AlGe5Bi2 [P63/mmc] by r2SCAN+rVV10 → volume per atom 27.6 Å3/atom
Ca5Al2Si3O14 [C2/c] by r2SCAN → density 3.74 g/cm³, formation energy ΔE_cp relative to the most competing phases 57 meV per atom, cohesion energy 6.24 eV atom⁻¹
ordered Hf0.25Ti0.75O2 [P-1], electrons by r2SCAN + spin-orbit coupling (remark: The electrons are so heavy that they may hop rather than move in bands, which the calculation assumes) → S at carrier concentration 1e+18 cm⁻³ and T = 900 K -858 μV/K, S at carrier concentration 1e+19 cm⁻³ and T = 900 K -660 μV/K, S at carrier concentration 1e+20 cm⁻³ and T = 900 K -461 μV/K, S at carrier concentration 1e+21 cm⁻³ and T = 900 K -262 μV/K
ZrTiMoPd [F-43m], on the lattice of ZrTiMoCu by r2SCAN → density of electronic states g(E) within roughly 0.2 eV on either side of the Fermi level 0.436 states/eV per atom, Fermi velocity averaged over the Fermi surface 3.914 10⁵ m/s, isotropically averaged Drude plasma energy 3.511 eV, direction-averaged resistivity scaling figure of merit (ρ_0λ) 17.96 10⁻¹⁶ Ω m²
Au3Bi [Pmmn] by r2SCAN → L* (CIELAB colour) 82, redness (a*) 1, color parameter b* -1, C* value in CIELAB color space 1
orthorhombic NaTaO3 [Pnma], electrons by r2SCAN + spin-orbit coupling → S at carrier concentration 1e+18 cm⁻³ and T = 600 K -647 μV/K, S at carrier concentration 1e+19 cm⁻³ and T = 600 K -450 μV/K, S at carrier concentration 1e+20 cm⁻³ and T = 600 K -267 μV/K, S at carrier concentration 1e+21 cm⁻³ and T = 600 K -115 μV/K
Ba2Ag2AsP [P-6m2] by r2SCAN + spin-orbit coupling (remark: The undoped crystal's own electrons and holes change the coefficient by 10 μV/K or more up to 10¹⁸ per cm³ at 600 K and up to 10¹⁹ at 900 K, and the second set's often at heavier doping and lower temperature too. Those values hang on the gap, and on giving electrons and holes the same relaxation time. r2SCAN usually makes a gap too narrow. HSE06 gives these bands a gap of 0.74 eV) → intrinsic a-axis thermopower at 300 K 370 μV/K, intrinsic a-axis thermopower at 600 K 177 μV/K, intrinsic a-axis thermopower at 900 K 116 μV/K
BaTiIrIn [F-43m] by PBEsol → volume per atom 20.6 Å3/atom
BaPo [Fm-3m] by r2SCAN → Hill-averaged shear modulus G_H 16.22 GPa, aggregate Young's modulus Y (VRH) 40.71 GPa, C11 66.36 GPa, C12 8.33 GPa, C44 10.76 GPa, ν (Hill average) 0.255
Ti4Zn2O [Fd-3m] by r2SCAN → number of 3d electrons per titanium atom in filled states 3.0, titanium 3d band centre (filled states only, Fermi level at zero) -1.54 eV, number of 3d electrons per zinc atom in filled states 9.9, zinc 3d band centre (filled states only, Fermi level at zero) -7.58 eV, number of 2p electrons per oxygen atom in filled states 4.9, oxygen 2p band centre (filled states only, Fermi level at zero) -7.06 eV
ordered Si0.125Ge0.875 [P-4m2], under 2 GPa pressure by Tersoff (force field) → volume per atom 21.7 Å3/atom
Rb4LiSn8TeBr3Cl16 [P1] by HSEsol (remark: without LO-TO splitting) → highest-frequency Γ mode without LO–TO splitting 388 1/cm
Zr5AlGe2N [Cmcm] by r2SCAN → B_0 141 GPa
CsGdHgTe3 [Cmcm] by r2SCAN+rVV10 → electron effective mass for density of states calculations 0.36 m_e, conduction-band effective DOS at 300 K 5.4e+18 per cm³, gap to the next-higher conduction band in the same spin channel 0.25 eV, valence-band hole effective mass 0.49 m_e, density of states effective mass of holes 0.74 m_e, 300 K effective density of valence-band states N_V 1.6e+19 per cm³
ZnAg [P4/nmm] by r2SCAN → density 9.215 g/cm³, mean distance to the closest neighbouring atom 2.689 angstrom, lattice parameter a 2.941 angstrom, c 7.221 angstrom, mean Zn-site bond distance (CN = 12) 2.773 angstrom
C12H26S2 [P-1] by HSE06 → calculated band gap 5.66 eV
Sn2Nb2O7 [C2/m] by r2SCAN → net magnetic moment μ 0.00 μB/atom
Zr4CuAl2 [I4mm] by r2SCAN → EFG tensor eigenvalue V_zz for Cu -1.24 ×10²¹ V/m², EFG asymmetry (Cu) 0.00, Cu quadrupolar coupling magnitude 6.62 MHz, max. NQR freq. (Cu) 3.31 MHz
Tl2InP2S7 [C2/m] by r2SCAN+rVV10 → formation energy -0.51 eV atom⁻¹
ZrRhNiIn [F-43m] by r2SCAN → formation energy -0.60 eV atom⁻¹
C2H8BiGeNS4 [P21] by r2SCAN+rVV10 → EFG tensor eigenvalue V_zz for N -2.08 ×10²¹ V/m², EFG asymmetry (N) 0.97, N quadrupolar coupling magnitude 1.03 MHz, max. NQR freq. (N) 1.02 MHz, EFG tensor eigenvalue V_zz for Bi 9.90 ×10²¹ V/m², EFG asymmetry (Bi) 0.91
TlAlOS [Pca21] by r2SCAN+rVV10 → m_h* (∥ c) 0.52 m_e, effective mass of holes in the a direction 0.88 m_e, hole effective mass along the b axis 17 m_e
Ca2RuRh3Si4 [P-4m2] by r2SCAN → B_0 129 GPa
HfZrSbP [P63mc] by r2SCAN → hafnium 5d density of states at the Fermi energy per eV per hafnium atom 0.36, zirconium 4d density of states at the Fermi energy per eV per zirconium atom 0.44, antimony 5s density of states at the Fermi energy per eV per antimony atom 0.006, antimony 5p density of states at the Fermi energy per eV per antimony atom 0.037, phosphorus 3p density of states at the Fermi energy per eV per phosphorus atom 0.021
Ti2MoNi9 [P4/mmm], substitutional silver impurity at the nickel site (site 3 of 4), sublattice concentration 1/36 by r2SCAN+rVV10 → substitution energy E_sub 1.53 eV
Y3Co7B2 [R-3m] by r2SCAN → number of 4d electrons per yttrium atom in filled states 2.3, yttrium 4d band centre (filled states only, Fermi level at zero) -2.46 eV, number of 3d electrons per cobalt atom in filled states 7.8, cobalt 3d band centre (filled states only, Fermi level at zero) -2.30 eV, number of 2p electrons per boron atom in filled states 2.7, boron 2p band centre (filled states only, Fermi level at zero) -4.02 eV
CaRh3GaSi [P-6m2] by r2SCAN → interband imaginary permittivity ε″ at 3 eV 7.5, interband imaginary permittivity ε″ at 5 eV 5.3
K2PuO2Cl4 [C2/m] by r2SCAN+rVV10 → calculated band gap 1.23 eV
C26H46O4 [P-1] by r2SCAN + spin-orbit coupling → r2SCAN gap with SOC 3.73 eV
ZrRhAl5 [P4/mmm] by HSEsol → density of electronic states g(E) within roughly 0.2 eV on either side of the Fermi level 0.236 states/eV per atom
C10H11N3O2S [Cc] by r2SCAN+rVV10 → electron effective mass for density of states calculations 5.7 m_e, conduction-band effective DOS at 300 K 3.5e+20 per cm³, E_CB2 − E_CB1 0.06 eV, valence-band hole effective mass 9.8 m_e, density of states effective mass of holes 13 m_e, 300 K effective density of valence-band states N_V 1.2e+21 per cm³
Cd2(BO3)F [Pnma] by HSE06 → calculated minimum direct band gap 3.50 eV, calculated fundamental gap including spin–orbit effects 3.50 eV